DFT results

Compound & Space group & System & Functional & Result & measured \\
\hline
CsMnAs & P4/nmm & - & r2SCAN+rVV10 & magnitude of e²qQ/h at the Mn site 20.2 MHz; highest-frequency Mn NQR line 6.06 MHz; electric field gradient (EFG) Vzz at arsenic nuclei -0.20 ×10²¹ V/m²; EFG asymmetry parameter η at the As site 0.00; magnitude of e²qQ/h at the As site 1.53 MHz; highest-frequency As NQR line 0.763 MHz & - \\
ClHgLiO & No. 51 & - & r2SCAN+rVV10 & monolayer ionization energy 6.14 eV; electron affinity of the monolayer 5.97 eV; layer thickness between outermost atomic planes 8.20 Å; bulk layer spacing d 8.79 Å; shortest interlayer contact distance d_min 2.90 Å & - \\
Cl5RbTl2V & No. 71 & - & r2SCAN+U+rVV10 & T_MFA 90 K; paramagnetic Curie–Weiss temperature -91 K; spin-wave bandwidth 16 meV; maximum spin wave speed c_max 11 km/s & - \\
LiN2W & No. 194 & - & r²SCAN & lowest plasma energy Ep over electric-field directions 2.82 eV; intermediate principal plasma energy normalized to the largest 1; solar absorptivity of a planar surface 65 %; daylight transmittance at a film thickness of 10 nm 82 %; localized surface plasmon resonance quality factor −ε1/ε2 at 633 nm 0.00; optical reflectivity at a wavelength of 633 nm 11 % & - \\
Zr2Co2Ni & Immm & - & r²SCAN & lowest ω_opt(Γ) (< 0 if imaginary) 108.8 cm^-1 & - \\
As5Pd3Sr2 & No. 72 & - & r²SCAN & formation enthalpy -0.71 eV per atom & - \\
Ba0.35Ca0.65WO4 & No. 15 & random substitutional alloy & r²SCAN & mean separation between nearest-neighbor barium and oxygen atoms 2.70 Å; mean separation between nearest-neighbor calcium and oxygen atoms 2.50 Å & - \\
ZnSnP2 (zinc tin phosphide) & No. 115 & at 8 gigapascals & evGW0@r2SCAN & calculated minimum direct energy gap 1.723 eV & ZnSnP2 (chalcopyrite, I-42d): band gap = 1.45 eV (300 K, direct, undoped) \\